First-principles data

Q: What does RPBE give for A15 Ti3Ir in Pm-3n?
A: The spin moment of Ti is 0.00 μB.